According to PBEsol, Ga3Co2 in P-3m1, No. 164 (-1% uniaxial strain along [0001]) has a theoretical band gap of 0.00 eV.
At the GW (G0W0@r2SCAN) level, Ba2TiO4 in P21/c shows a theoretical band gap of 6.41 eV.
According to HSE06, ordered K0.5Na0.5TaO3 in Fm-3m, No. 225 (-1.5% biaxial strain in the (001) plane) has a theoretical band gap of 3.66 eV.
At the r2SCAN+rVV10 level, Sn6As5 in C2/m, No. 12 shows a theoretical band gap of 0.00 eV.
At the HSE06 level, strontium iron niobate (Sr2FeNbO6) in Fm-3m, No. 225 shows a theoretical band gap of 3.51 eV. Experimentally, it has a band gap of 2.06 eV (cubic double perovskite).
At the r²SCAN level, K2Nd(NO3)5·2H2O in Fdd2, No. 43 (remark: 4f levels left out) shows a theoretical band gap of 4.11 eV.
At the PBEsol level, TiCrRu4Ir2 in Cmmm shows a theoretical band gap of 0.00 eV.
At the vdW-DF-cx level, In2Zn2NiPdZr2 in P-4m2, No. 115 shows a theoretical band gap of 0.00 eV.
According to M08-SO, Ti2SiO6 in P-31m, No. 162 has a theoretical band gap of 6.04 eV.
At the r2SCAN+U level, rutile-type iron(II) fluoride shows a theoretical band gap of 2.93 eV.
According to vdW-DF3-opt1, KAl2NbO6 in C2/m has a theoretical band gap of 3.32 eV.
At the HSE06 level, Hf2InN in P63/mmc shows a theoretical band gap of 0.00 eV.
At the HSE06 level, FeCaNaH6 in F-43m, No. 216 shows a theoretical band gap of 3.29 eV.
According to r²SCAN, Zn4Ni2Y3 in C2/m, No. 12 has a theoretical band gap of 0.00 eV.
At the HSE06 level, K2NaScCl6 in P21/c shows a theoretical band gap of 5.77 eV.
At the r2SCAN+rVV10 level, PaKP2 in R-3m, No. 166 shows a theoretical band gap of 1.44 eV.
At the HSE06 level, InBaGe2S6 in C2/c, No. 15 shows a theoretical band gap of 0.00 eV.
According to HSE06, EuCaRb2P2 in P-4m2, No. 115 has a theoretical band gap of 1.57 eV.
According to HSE06, Ga2SnSe4 in Cccm has a theoretical band gap of 2.02 eV.
According to HSE06, 3R-molybdenum disulfide in R3m, No. 160 has a theoretical band gap of 1.41 eV.
According to HSE06, PdNi3Ca3O8 in R-3m, No. 166 has a theoretical band gap of 2.90 eV.
At the RS-DDH level, ordered InSeBr0.5I0.5 in Cm, No. 8 (on the lattice of In2Te2BrI) shows a theoretical band gap of 3.10 eV.
According to HSE06, C9H9NNaO7PS in P-1 has a theoretical band gap of 2.76 eV.
According to r²SCAN, Sn2Cu2Mg2Ca in R-3m, No. 166 has a theoretical band gap of 0.00 eV.